lithium cobalt nitride (LiCoN) (space group Pnma) by DFT (r2SCAN) => net magnetisation per formula unit 0.00 Bohr magnetons